Calculated properties

In₃PtIr₂Mg₃ (space group P6̄2m) by DFT-r2SCAN => volume 18 Å³ per atom
V₂CaO₆ (space group C2/m), hole transport by HSE06 with spin–orbit coupling (remark: The holes are so heavy that they may hop rather than move in bands, which the calculation assumes) => Seebeck coefficient at 300 K (doping 1e+18 per cm³) 800 μV/K, Seebeck coefficient at 300 K (doping 1e+19 per cm³) 602 μV/K, Seebeck coefficient at 300 K (doping 1e+20 per cm³) 405 μV/K, Seebeck coefficient at 300 K (doping 1e+21 per cm³) 213 μV/K
single-layer h-BN supported on TaSe₂ by r²SCAN+rVV10 => unrelaxed work of separation 0.272 J/m², spacing 3.453 Å, work function of the contact 5.607 eV, change of vacuum level on adding the sheet -0.180 eV
Bi₄TiZrRb₄ (space group I222) by DFT-r2SCAN => volume 44 Å³ per atom
Zn₂CdSSe₂ (space group I4̄m2) by DD-r²SCANH => calculated band gap 2.4 eV
AlGa₂Sb₂As (space group Imm2) by DFT-PBEsol => lowest optical phonon at the zone centre (negative if imaginary) 54.59 cm⁻¹
Ti₃Mg₂O₈ (space group P6₃mc), vacancy on the Mg sublattice (V_Mg), Wyckoff position 2b at (1/3, 2/3, 0), growth conditions that minimize the defect formation energy by r²SCAN with HSE06 band edges => formation energy with Fermi level at valence band top (charge +4) -1.70 eV, formation energy with Fermi level at valence band top (charge +3) -0.82 eV, formation energy with Fermi level at valence band top (charge +2) 0.49 eV, formation energy with Fermi level at valence band top (charge +1) 2.50 eV, formation energy with Fermi level at valence band top (charge -2) 6.38 eV
ZrP₂O₆F₂ (space group P3̄m1), 2D sheet, 2 layers thick by OFR2 => surface electron affinity 3.4 eV
AlIn₃N₄ (space group Cm) by DFT-r2SCAN (remark: signs depend on the cell's orientation) => Pockels coefficient (r21) -2.70 pm/V, Pockels coefficient (r33) -2.48 pm/V, Pockels coefficient (r23) -2.33 pm/V, Pockels coefficient (r62) -2.25 pm/V, Pockels coefficient (r13) 2.22 pm/V, Pockels coefficient (r42) -2.17 pm/V
TiAu₂CuSe₄ (space group P2/m) by r²SCAN+rVV10 => density 7.25 g/cm³, energy above competing phases 87 meV/atom, cohesive energy 3.91 eV/atom
CaCu5-type Fe₅Y by DFT-r2SCAN => resistivity times mean free path along worst axis 13.9 ×10⁻¹⁶ Ω m², spin polarisation of current 54 %
Rh2O3(II)-type In₂O₃, uniaxial strain ε = +0.75% along [010] by evGW0@PBEsol => calculated band gap 1.9 eV [experiment: unstrained In2O3 (Ia-3): band gap = 2.6 eV]